Calculated properties

Formula	Space group	Method	Result
K3Ag3Bi2	R-3m, rhombohedral	r2SCAN-L	cell volume (hexagonal axes, Z = 3) 774.0 Å³; volume per atom 32.25 Å³
Ni2PtGe	P4/mmm	r²SCAN	unit-cell volume 49.92 Å³; number of atoms in the cell 4
Co7Ge3	C2/m, monoclinic	r²SCAN	unit cell volume 230.4 Å³; number of formula units Z 2
BaCuBiSe3	P21/m, monoclinic	GGA-PBEsol	unit cell volume (Z = 2) 326.5 Å³
AgCoAl2	R3m	GGA-PBE	cell volume V (hexagonal axes, 12 atoms) 179.9 Å³
wurtzite AlN	P63mc	CHGNet 0.3.0 (machine-learned potential)	conventional cell volume (4 atoms) 42.50 Å³; volume per atom 10.62 Å³
potassium tetrafluoroargentate(III)	I4/mcm, tetragonal	DFT-LDA	cell volume (24 atoms) 356.9 Å³; volume per atom 14.87 Å³
Ba2V2O7	P-1	r²SCAN	unit cell volume 721.2 Å³; number of atoms in the cell 44
RhCuAs	F-43m, cubic	PET-OMat-S (machine-learned potential)	unit-cell volume (Z = 4) 187.4 Å³
SrBaZnN2	I4mm, tetragonal	GGA-PBEsol	volume of the conventional unit cell (Z = 2) 203.4 Å³
Nb3Ru	C2/m, monoclinic	HSE	unit-cell volume (8 atoms) 131.8 Å³
Pt3Zn	I4/mmm, tetragonal	PET-OMAD-S (machine-learned potential)	volume of the unit cell 116.8 Å³; number of formula units Z 2
NiBN2	P-6m2, hexagonal	DFT-LDA	unit cell volume 42.35 Å³; number of atoms in the cell 4; volume per atom 10.59 Å³
cubic perovskite PbMoO3	-	GGA-PBEsol	unit cell volume (5 atoms) 62.81 Å³
AuCd-type MoIr	-	PET-OMAD-S (machine-learned potential)	volume of the unit cell (Z = 2) 58.10 Å³
CaPdGe2	Cmcm	r²SCAN	unit cell volume 322.9 Å³; number of formula units Z 4